First-principles data

Ga₂O₉P₂Rb₂ [P1̄]
functional: r²SCAN + spin-orbit coupling
spin splitting ΔEVB: 0.00 meV
valence-band spin-splitting coefficient α: 0.00 eV Å
conduction-band spin splitting Δc: 0.00 meV
conduction-band spin-splitting coefficient α: 0.00 eV Å

yttrium silver sulfide YAgS₂ [P3m1]
functional: r²SCAN + spin-orbit coupling
spin splitting ΔEVB: 18 meV
conduction-band spin splitting Δc: 0.00 meV
conduction-band spin-splitting coefficient α: 0.05 eV Å

protactinium bromide PaBr₁₁ [P1̄]
functional: r²SCAN + spin-orbit coupling
spin splitting ΔEVB: 0.00 meV
valence-band spin-splitting coefficient α: 0.00 eV Å
conduction-band spin splitting Δc: 0.00 meV
conduction-band spin-splitting coefficient α: 0.00 eV Å

K₂S₆Sc₂Te [C2/m]
functional: r²SCAN + spin-orbit coupling
spin splitting ΔEVB: 0.00 meV
valence-band spin-splitting coefficient α: 0.00 eV Å
conduction-band spin splitting Δc: 0.00 meV
conduction-band spin-splitting coefficient α: 0.00 eV Å

RbTl2PaTe4 [P2/m]
functional: r²SCAN + spin-orbit coupling
spin splitting ΔEVB: 0.00 meV
valence-band spin-splitting coefficient α: 0.00 eV Å
conduction-band spin splitting Δc: 0.00 meV
conduction-band spin-splitting coefficient α: 0.00 eV Å

AsGeRb [R3m]
functional: r²SCAN + spin-orbit coupling
spin splitting ΔEVB: 75 meV
conduction-band spin splitting Δc: 5 meV
conduction-band spin-splitting coefficient α: 0.42 eV Å

NaZnGaF6 [P-31c]
functional: r²SCAN + spin-orbit coupling
spin splitting ΔEVB: 0.00 meV
valence-band spin-splitting coefficient α: 0.00 eV Å
conduction-band spin splitting Δc: 0.00 meV
conduction-band spin-splitting coefficient α: 0.00 eV Å

Zr2O(AsO4)2 [C2/m]
functional: r²SCAN + spin-orbit coupling
spin splitting ΔEVB: 0.00 meV
valence-band spin-splitting coefficient α: 0.00 eV Å
conduction-band spin splitting Δc: 0.00 meV
conduction-band spin-splitting coefficient α: 0.00 eV Å

AuK₅O₂Se [P4/mmm]
functional: r²SCAN + spin-orbit coupling
spin splitting ΔEVB: 0.00 meV
valence-band spin-splitting coefficient α: 0.00 eV Å
conduction-band spin splitting Δc: 0.00 meV
conduction-band spin-splitting coefficient α: 0.00 eV Å

F₃K₂MoNaO₃ [P4₂nm]
functional: r²SCAN + spin-orbit coupling
spin splitting ΔEVB: 1 meV
conduction-band spin splitting Δc: 5 meV

Ba₈ClSb₅ [I4̄]
functional: r²SCAN + spin-orbit coupling
spin splitting ΔEVB: 0.00 meV
conduction-band spin splitting Δc: 0.00 meV

Sr3B2N4 [Immm]
functional: r²SCAN + spin-orbit coupling
spin splitting ΔEVB: 0.00 meV
valence-band spin-splitting coefficient α: 0.00 eV Å
conduction-band spin splitting Δc: 0.00 meV
conduction-band spin-splitting coefficient α: 0.00 eV Å